{"formula": "Zn2SnO4", "sg": "Cmmm, orthorhombic", "case": "Sn/Zn site exchange, charge: 0", "xc": "DFT-r2SCAN", "remark": "ends as another defect, in which an exchanged atom lies far from the site that it was given; Another defect let the crystal relax to a form that is 15 meV per atom lower, so the crystal is unstable at 0 K, and these numbers are for the undistorted form", "formation energy of a pair of neighbouring anti-site defects [eV]": 0.03}
{"formula": "filled skutterudite NdOs4Sb12", "case": "Nd/Sb site exchange, charge: 0", "xc": "DFT-r2SCAN", "formation energy of a pair of neighbouring anti-site defects [eV]": 2.79}
{"formula": "V3Ni20B6", "sg": "Fm-3m, cubic", "case": "Ni/V site exchange, charge: 0", "xc": "DFT-r2SCAN", "formation energy of a pair of neighbouring anti-site defects [eV]": 0.99}
{"formula": "Ni2Rh4Sn2B", "sg": "I4/mmm, tetragonal", "case": "Ni/Rh site exchange, charge: 0", "xc": "DFT-r2SCAN", "formation energy of a pair of neighbouring anti-site defects [eV]": 0.17}
{"formula": "RhBi2", "sg": "P21/c", "case": "Bi and Rh on each other's sites, charge: 0", "xc": "DFT-r2SCAN", "formation energy of a pair of neighbouring anti-site defects [eV]": 4.39}
{"formula": "3R-MoSeS", "sg": "R3m, rhombohedral", "case": "S/Se site exchange, charge: 0", "xc": "r2SCAN+rVV10", "formation energy of a pair of neighbouring anti-site defects [eV]": -0.06}
{"formula": "Ba3ZnSb2O9", "sg": "P63/mmc", "case": "Sb and Zn on each other's sites, charge: 0", "xc": "DFT-r2SCAN", "formation energy of a pair of neighbouring anti-site defects [eV]": 1.55}
{"formula": "Ru2B3", "sg": "P6_3/mmc, hexagonal", "case": "B/Ru site exchange, charge: 0", "xc": "DFT-r2SCAN", "remark": "ends as another defect, in which an exchanged atom lies far from the site that it was given", "formation energy of a pair of neighbouring anti-site defects [eV]": 8.64}